DFT results

ZnNiF6 in R-3 (at 300 K) was studied in r2SCAN+U, where its frequency below which heat is carried (50%) equals 63 cm-1 and its frequency below which heat is carried (90%) equals 118 cm-1.
Within r²SCAN, K2NiF4-type rubidium tetrafluorozincate is found to have a bulk over shear modulus of 2.36, a longitudinal sound speed of 4.04 km/s, a transverse sound speed of 2.10 km/s, a mean sound speed of 2.35 km/s, a Debye temperature of 274 K and a minimum lattice thermal conductivity of 0.70 W/(m K).
Within r²SCAN, Y₄RuGa₁₂ in Im3̄m, No. 229 is found to have an elastic constant (C11) of 159 GPa, an elastic constant (C12) of 54.1 GPa and an elastic constant (C44) of 48.2 GPa.
Within PBEsol+DMFT at 600 K with a fixed double counting, L10 CoNi in P4/mmm, No. 123 is found to have a magnetic ions' share of the states at the poorer edge of the gap by DMFT, taken as 0 if there is no gap or a wide band sets it of 0.00 %.
ScMgSn in I4/mmm, No. 139 was studied in r²SCAN, where its shear modulus equals 40.0 GPa, its Young's modulus equals 99.6 GPa, its Poisson ratio equals 0.24, its density equals 4.54 g/cm³, its hydrostatic bulk modulus equals 65.0 GPa and its universal anisotropy index equals 0.66.
Within r²SCAN, Hf₄CoGa in P4/mcc, No. 124 is found to have a states at Fermi level with spin-orbit coupling of 1.13 per eV per atom.
Y2CS in R-3m was studied in HSE06, where its calculated least direct gap equals 0.71 eV and its calculated band gap with spin-orbit coupling equals 0.38 eV.
Within r2SCAN+rVV10, K₂CeMgTe₄ in P2/m, No. 10 is found to have a band centre from the valence band top (filled shells, Te 5s) of -9.78 eV, an electrons per atom (filled shells, Te 5p) of 4.9 and a band centre from the valence band top (filled shells, Te 5p) of -1.32 eV.
Within r2SCAN+rVV10, AuS₂O₆F₂ in P1̄, No. 2 is found to have a mean spins with what they induce (Au) of 1 μB.
Mg₂FeRuO₆ in R3, No. 146 was studied in r2SCAN+U and HSE06 (remark: signs depend on the cell's orientation), where its piezoelectric strain coefficient (d11) equals -1.1 pC/N, its piezoelectric strain coefficient (d14) equals -0.4 pC/N, its piezoelectric strain coefficient (d15) equals 13.0 pC/N, its piezoelectric strain coefficient (d22) equals 3.0 pC/N, its piezoelectric strain coefficient (d31) equals -0.8 pC/N and its piezoelectric strain coefficient (d33) equals 5.0 pC/N.
Within r2SCAN+U+rVV10 shifted to the HSE06 gap, MnSO₃·3H₂O in P2₁2₁2₁, No. 19 is found to have a refractive index at long wavelengths of 1.62, an electronic permittivity of 2.63, a refractive index at 589 nm of 1.64, a birefringence at long wavelengths of 0.051, a birefringence at 589 nm of 0.055 and a Abbe number of 57. Measurements on MnSO3(H2O)3 (gravegliaite, Pnma) find a refractive index of 1.636 (single crystal, at 589 nm, greatest principal value).
Within r2SCAN+rVV10, cubic Ag₂O(110) on top of tetragonal SnO₂(100) is found to have a work of separation of 1.33 J/m², a shortest distance across of 2.09 Å and an interface dipole of -2.49 eV.
Within r2SCAN+rVV10, Ba5SrTe6 in C2/m (at 600 K) is found to have a frequency below which heat is carried in 100 nm grains (50%) of 49 cm-1 and a frequency below which heat is carried in 100 nm grains (90%) of 79 cm-1.
Within r2SCAN with spin–orbit coupling, TaMoN in P4/nmm, No. 129 (remark: The undoped crystal's own electrons and holes change the coefficient by 10 μV/K or more up to 10²¹ per cm³ at 300 K, up to 10²¹ at 600 K and up to 10²¹ at 900 K, and the second set's often at heavier doping and lower temperature too. Those values hang on the overlap, and on giving electrons and holes the same relaxation time. r2SCAN can close a real gap. HSE06 gives these bands no gap) is found to have a undoped Seebeck coefficient (300 K) of 1 μV/K, a undoped Seebeck coefficient (600 K) of 4 μV/K and a undoped Seebeck coefficient (900 K) of 7 μV/K.
LaHI2 in R3m was studied in r2SCAN+D3(BJ), where its volume equals 30.1 Å³ per atom.
Within HISS, CoNiAl₂ in Pmc2₁, No. 26 (remark: doubtful: it relaxed to a cell whose proportions differ from the given one's by over 8%) is found to have a volume of 11.5 Å³ per atom.
Within r2SCAN with HSE06 band edges, the S vacancy (V_S) in Ag₂CdSiSe₂S₂ in C2, No. 5 (at the chemical potential limit most favorable to the defect) is found to have a formation energy with Fermi level in mid gap of 1.63 eV.
monoclinic Gd₃BiO₃(100) covered by tetragonal LaCuOS(102) was studied in r2SCAN+rVV10 with HSE06 band edges (remark: 4f levels left out), where its valence offset (film less substrate) equals -2.66 eV and its conduction offset (film less substrate) equals -0.424 eV.
PbHg4Se4Te in I-4m2 was studied in MACE-MPA-0 (machine-learned potential) (remark: without LO-TO splitting), where its highest zone-center phonon equals 146 cm⁻¹.
In replacing Zn (In_Zn) (8-fold site) in CaCu₂Zn₉ in P6/mmm, No. 191 (1/27 substitution) was studied in WC (remark: doubtful: it includes the strain energy of another functional's geometry), where its substitution energy equals -0.16 eV.
Pt₂GaSe₃ in P3̄m1, No. 164 was studied in r2SCAN+rVV10, where its absorption of a small sphere in water (400 to 700 nm) equals 13 μm²/μm³ and its absorption of a small sphere in water (700 to 1350 nm) equals 4.9 μm²/μm³.
Rb₂U₂HfSe₆ in C2/m, No. 12 was studied in r2SCAN+rVV10, where its mean Bader charge (Rb) equals 0.81 e, its mean Bader charge (U) equals 1.84 e, its mean Bader charge (Hf) equals 2.07 e and its mean Bader charge (Se) equals -1.23 e.
Within r2SCAN shifted to the HSE06 gap, AgTiWO₆ in C2/c, No. 15 is found to have a calculated onset above band gap of 0.06 eV, an onset of direct absorption at 10 per μm of 1.98 eV and an efficiency of an ideal solar cell 0.5 μm thick by direct absorption of 25.5 %.
Nb₃SnB₂ in P6₃/mmc, No. 194 was studied in r²SCAN, where its mean interband ε2 from 800 to 2500 nm equals 29.